We ran SevenNet-l3i5 (machine-learned potential) on Lu2Se3 (R-3, no. 148) and found that its unit cell volume (hexagonal axes, 30 atoms) is 847.9 Å³.

We ran r²SCAN on Be17Ta2 (R-3m, no. 166) and found that its unit-cell volume (hexagonal axes, Z = 3) is 499.3 Å³ and its volume per atom is 8.760 Å³.